DFT results

r2SCAN run on BiGaPt2Hf2 (Pmn21, #31) finished: volume of the conventional unit cell (Z = 2) = 251.9 Å³
PBEsol run on Bi2Sn6AuCu (C2, #5) finished: cell volume = 503.5 Å³, number of atoms in the cell = 20
PBEsol run on calcite-type InBO3 finished: unit cell volume (hexagonal axes) = 314.1 Å³, number of formula units Z = 6, volume per atom = 10.47 Å³
PBEsol run on In2AlPd9 (Immm, #71) finished: unit cell volume = 365.0 Å³, number of formula units Z = 2, volume per atom = 15.21 Å³
PBE+U run on HfNi5La3O14 (P321, #150) finished: unit cell volume = 308.7 Å³, number of atoms in the cell = 23, volume per atom = 13.42 Å³
r2SCAN run on Ga2In3Sb5 (C2/m, #12) finished: conventional cell volume = 527.6 Å³, number of atoms in the cell = 20
r2SCAN+rVV10 run on SnIn2CdP4 (I-42m, #121) finished: cell volume V = 405.6 Å³, number of atoms in the cell = 16
MS0 run on NaFeS2 (C2/m) (remark: not the ground state; doubtful: it relaxed to a cell whose proportions differ from the given one's by over 8%) finished: volume of the unit cell = 297.7 Å³, number of atoms in the cell = 16
r2SCANh run on In31SbN32 (Pm-3m, #221) finished: unit cell volume (64 atoms) = 805.8 Å³
rMS-RPBEl run on Tl2PdF6 (Fm-3m, #225) finished: cell volume (36 atoms) = 733.8 Å³, volume per atom = 20.38 Å³
PBEsol run on zinc-blende ZnPo finished: cell volume = 247.8 Å³, number of atoms in the cell = 8
r2SCAN run on AuTa3C2 (P-3m1, #164) finished: conventional cell volume (Z = 4) = 326.4 Å³
PBE run on InGa2AlAs4 (Cm) finished: volume of the conventional unit cell = 400.4 Å³, number of formula units Z = 2, volume per atom = 25.03 Å³
r2SCAN+SOC run on Al3Zn2 (R-3m, #166) finished: unit cell volume (hexagonal axes) = 231.2 Å³, number of atoms in the cell = 15, volume per atom = 15.42 Å³
PBEsol run on Mn4CoCu3Zn8 (Fmmm) finished: unit cell volume (Z = 4) = 801.4 Å³
PET-MAD-S 1.6 (machine-learned potential) run on RbTlAu2I4 (I222) finished: unit cell volume = 639.8 Å³, number of atoms in the cell = 16
r2SCAN+rVV10 run on SnBe2Ag2S5 (P1, #1) finished: cell volume (20 atoms) = 388.4 Å³
r2SCAN run on Sn3C4 (C2/m, #12) finished: volume of the conventional unit cell = 414.3 Å³, number of atoms in the cell = 28
LDA run on AlPGeS (P3m1, #156) finished: unit cell volume (4 atoms) = 84.21 Å³, volume per atom = 21.05 Å³
r2SCAN run on PuSc2YO8 (Cmmm, #65) finished: volume of the conventional unit cell (Z = 2) = 317.8 Å³, volume per atom = 13.24 Å³
r2SCAN run on TaMn4GaAl2 (I4/mmm) finished: conventional cell volume (16 atoms) = 233.4 Å³
AM05 run on Rb2KTa3O9 (P3m1) finished: conventional cell volume (15 atoms) = 194.5 Å³
r2SCAN run on Hf3NiCa4O12 (P-1, #2) finished: unit cell volume (20 atoms) = 240.6 Å³
r2SCAN+rVV10 run on TiLi4S3Br2 (Imm2, #44) finished: volume of the conventional unit cell = 354.0 Å³, number of formula units Z = 2